{"formula": "TiW2MoS2Se6", "sg": "No. 25", "xc": "SCAN+rVV10", "remark": "doubtful: it includes the strain energy of another functional's geometry", "energy of mixing from W3MoS2Se6 and Ti3MoS2Se6 in the Pmm2 structure [meV/atom]": 20.90}